{"compound": "BeHF", "space_group": "I212121", "system": "-3% biaxial strain in the (100) plane, other dimensions held", "method": "MS1", "strain energy per atom [meV per atom]": 5.350, "mean in-plane stress (negative in compression) [GPa]": -2.156}
{"compound": "Ru4Ga3B2", "space_group": "P4/mmm", "method": "r²SCAN", "Ru 4d contribution to N(E_F) in states per eV per Ru atom": 0.44, "Ga 4s contribution to N(E_F) in states per eV per Ga atom": 0.010, "Ga 4p contribution to N(E_F) in states per eV per Ga atom": 0.073, "B 2p contribution to N(E_F) in states per eV per B atom": 0.098}